Computed values

With DFT (r2SCAN), we obtain for Ba1 In6 Ir4 [I-42m] a volume of the conventional unit cell of 494.6 Å³, a number of formula units Z of 2 and a volume per atom of 22.48 Å³.
Calculations on Ag1 Ni3 [Pmm2] with SevenNet-l3i5 (machine-learned potential) yield a volume of the conventional unit cell (4 atoms) of 50.82 Å³.